Pm-3m YMg(110) on P63/mmc Ti2AlC(0001), fit 2 | r²SCAN+rVV10 | work of separation 2.95 J/m² | shortest distance across 3.00 Å | contact potential -1.06 eV
Nb2B3 (010) [Cmcm] deposited on hafnium silicate (100) [I41/amd] | r²SCAN+rVV10 (remark: this method failed a lab check: work of separation) | work of separation 1.61 J/m²
HoMg (110) [Pm-3m] deposited on Ba2ZnSb2 (010) [Ibam] | r²SCAN+rVV10 (remark: this method failed a lab check: work of separation) | work of separation 0.905 J/m²
TaRu (101) [P4/mmm] deposited on palladium (110) [Fm-3m] | r²SCAN+rVV10 | work of separation 4.80 J/m² | shortest distance across 2.41 Å | contact potential -0.312 eV
Cc Cu2SiSe3(010) on P4/nmm BiOI(001) | r²SCAN+rVV10 | work of separation 0.234 J/m² | shortest distance across 3.63 Å | interface dipole 0.0219 eV
Mg2PN3 (100) [Cmc21] deposited on germanium telluride (11-20) [R3m] | r²SCAN+rVV10 | work of separation 0.74 J/m² | shortest distance across 1.94 Å | interface dipole -1.66 eV
Fm-3m Au(110) on I4/mmm Nd2O2Te(103) | r²SCAN+rVV10 (remark: this method failed a lab check: work of separation) | work of separation 1.24 J/m²
I4/mcm CuAl2(110) on P63/mmc MnSb(10-10) | r²SCAN+rVV10 | work of separation 1.30 J/m² | shortest distance across 2.60 Å | contact potential -0.343 eV
silver (111) [Fm-3m] deposited on Sm2O2Se (01-11) [P-3m1] | r²SCAN+rVV10 (remark: this method failed a lab check: work of separation) | work of separation 0.849 J/m²
Fddd TiSi2(001) on Ibam SiS2(100) | r²SCAN+rVV10 (remark: this method failed a lab check: work of separation) | work of separation 0.45 J/m²
Pm-3m ScPd3(111) on R-3m LiCoO2(0001) | r²SCAN+rVV10 (remark: this method failed a lab check: work of separation) | work of separation 1.48 J/m²
chromium germanium telluride (0001) [R-3] deposited on tungsten diselenide (0001) [P63/mmc] | r²SCAN+rVV10 | work of separation 0.307 J/m² | shortest distance across 3.79 Å | interface dipole -0.0329 eV
CaMg2As2 (0001) [P-3m1] deposited on zinc metagermanate (0001) [R-3] | r²SCAN+rVV10 | work of separation 1.35 J/m² | shortest distance across 2.02 Å | interface dipole -0.200 eV
RbSmO2 (10-11) [R-3m] deposited on magnesium ditelluride (110) [Pa-3] | r²SCAN+rVV10 | work of separation 0.620 J/m² | shortest distance across 1.90 Å | interface dipole -2.46 eV
C2/c SrSiO3(10-1) on P-3m1 Ge2Sb2Te5(0001) | r²SCAN+rVV10 | work of separation 0.295 J/m² | shortest distance across 2.96 Å | interface dipole -0.0537 eV
Na3AgO2 (110) [Ibam] deposited on gallium oxide (100) [C2/m] | r²SCAN+rVV10 | work of separation 1.28 J/m² | shortest distance across 1.89 Å | interface dipole -2.48 eV
tantalum (110) [Im-3m] deposited on cadmium germanium arsenide (110) [I-42d] | r²SCAN+rVV10 (remark: this method failed a lab check: work of separation) | work of separation 2.97 J/m²
KTbS2 (0001) [R-3m] deposited on tungsten disulfide (0001) [P63/mmc] | r²SCAN+rVV10 | work of separation 0.231 J/m² | shortest distance across 3.17 Å | interface dipole -1.77 eV
RuAl2 (111) [Fddd] deposited on cadmium telluride (110) [F-43m] | r²SCAN+rVV10 | work of separation 1.28 J/m² | shortest distance across 2.57 Å | interface dipole 0.0218 eV
gallium (001) [Cmce] deposited on tungsten (111) [Im-3m] | r²SCAN+rVV10 | work of separation 4.20 J/m² | shortest distance across 2.59 Å | contact potential -0.0414 eV
GST (0001) [P-3m1] deposited on bismuth oxyselenide (103) [I4/mmm] | r²SCAN+rVV10 | work of separation 0.392 J/m² | shortest distance across 3.17 Å | interface dipole -0.0173 eV
Pm-3m MgAu(110) on C2/m NbAs2(20-1) | r²SCAN+rVV10 | work of separation 1.81 J/m² | shortest distance across 2.57 Å | contact potential -0.94 eV
zinc germanium phosphide (110) [I-42d] deposited on Sr3BiN (110) [Pm-3m] | r²SCAN+rVV10 | work of separation 0.90 J/m² | shortest distance across 3.01 Å
strontium telluride (100) [Fm-3m] deposited on ThNiSn (100) [F-43m] | r²SCAN+rVV10 | work of separation 1.35 J/m² | shortest distance across 2.88 Å | interface dipole -0.93 eV